DFT results

Formula & Symmetry & Method & Result \\
\hline
BaAs$_{2}$Cl$_{8}$ & C2/m, #12 & r2SCAN+D3(BJ) & conventional cell volume 602.9 Å³; number of atoms in the cell 22 \\
CsCl-type rhodium aluminide & - & AM05 & unit cell volume (Z = 1) 26.32 Å³ \\
NaBaHgAs & F-43m & PET-OMAD-S (machine-learned potential) & cell volume 449.8 Å³; number of atoms in the cell 16; volume per atom 28.11 Å³ \\
Li2MgSnS4 & Pc & r2SCAN+rVV10 & unit-cell volume 352.3 Å³; number of formula units Z 2 \\
Hf2Fe3Si & P63/mmc & r2SCAN & unit-cell volume 169.9 Å³; number of formula units Z 2 \\
GaAl$_{2}$Bi$_{3}$ & P3m1, #156 & r2SCAN & cell volume 386.0 Å³; number of atoms in the cell 12 \\
Sc3In2N5 & C2/m & PBEsol & unit cell volume 234.1 Å³; number of formula units Z 2 \\
Al$_{2}$(AsO$_{4}$)(PO$_{4}$) & P3$_{2}$21, #154 & r2SCAN & cell volume (Z = 3) 480.6 Å³ \\
Ga$_{4}$Al$_{4}$N$_{4}$As$_{3}$P & R3m, #160 & MACE-MPA-0 (machine-learned potential) & unit-cell volume (hexagonal axes, Z = 3) 793.6 Å³; volume per atom 16.53 Å³ \\
alpha-silicon nitride & P31c, #159 & GFN1-xTB (tight binding) & cell volume 320.0 Å³; number of formula units Z 4 \\
AlB3N4 & Amm2 & PBEsol & unit cell volume (Z = 2) 116.8 Å³; volume per atom 7.302 Å³ \\
MnAl2 & Cmcm & r2SCAN & unit cell volume (Z = 4) 169.3 Å³; volume per atom 14.11 Å³ \\
Sr4Mg3Zn2 & C2/m & PET-OMat-S (machine-learned potential) & conventional cell volume 606.1 Å³; number of formula units Z 2 \\
CaZnSi & P63/mmc & r2SCAN & unit cell volume (Z = 2) 126.2 Å³ \\
ZrGe$_{2}$N$_{4}$ & R$\bar{3}$m, #166 & r2SCAN & unit cell volume (hexagonal axes) 270.7 Å³; number of formula units Z 3; volume per atom 12.89 Å³ \\
LaGaAlH & I4$_{1}$md, #109 & r2SCAN & unit cell volume (16 atoms) 286.6 Å³ \\
PdIrNi2Ge2 & P-6m2 & HSE06 & unit cell volume (6 atoms) 79.63 Å³ \\
La$_{3}$Cu$_{2}$ & Fmmm, #69 & HSE06 & volume of the unit cell (Z = 4) 558.4 Å³; volume per atom 27.92 Å³ \\
Ga$_{2}$AlBAs$_{4}$ & Pmm2, #25 & r2SCAN+D3(BJ) & unit-cell volume 192.3 Å³; number of formula units Z 1 \\
CdZnTe$_{2}$ & R3m, #160 & HSE06+D3 & cell volume V (hexagonal axes, 12 atoms) 365.0 Å³; volume per atom 30.42 Å³ \\
potassium bromide & R3m, #160 & LDA & unit cell volume (hexagonal axes, Z = 6) 391.8 Å³; volume per atom 32.65 Å³ \\
Cs$_{3}$YO$_{3}$ & C2/m, #12 & r2SCAN & volume of the unit cell (28 atoms) 757.1 Å³ \\
MgRuAl & Amm2 & vdW-DF-cx & volume of the unit cell 178.9 Å³; number of formula units Z 4 \\
MgLi$_{2}$SiS$_{4}$ & Aem2, #39 & PBEsol & cell volume (32 atoms) 645.1 Å³ \\
AcB3O6 & R-3c & r2SCAN+rVV10 & cell volume V (hexagonal axes, Z = 6) 730.2 Å³; volume per atom 12.17 Å³ \\
Re$_{3}$Ga & P6$_{3}$/mmc, #194 & PBE & unit cell volume (8 atoms) 119.6 Å³; volume per atom 14.95 Å³ \\
Cd2Pb4SSe4Te & C2, No. 5 & HSE06 & cell volume 666.5 Å³; number of formula units Z 2 \\
KBaSb & F$\bar{4}$3m, #216 & PBEsol & unit cell volume 538.1 Å³; number of formula units Z 4 \\
Sr$_{2}$AuAl & R3m, #160 & HISS+SOC & unit cell volume (hexagonal axes, 12 atoms) 434.1 Å³ \\
Fe$_{4}$Co$_{8}$GaGe$_{3}$ & Pm$\bar{3}$m, #221 & r2SCAN & unit cell volume (16 atoms) 184.3 Å³ \\
Ir$_{6}$Al$_{2}$B & Fm$\bar{3}$m, #225 & r2SCAN & unit cell volume 487.2 Å³; number of formula units Z 4 \\
pyrite-type SiP2 & Pa-3 & BEEF-vdW & cell volume (12 atoms) 188.9 Å³; volume per atom 15.74 Å³ \\